DFT results

| Compound | Space group | Case | Functional | E_ads of OH (RPBE) [eV] |
|---|---|---|---|---|
| Ca₃Mg₄Si₄ | Immm | (1 0 0) facet | RPBE | -1.66 |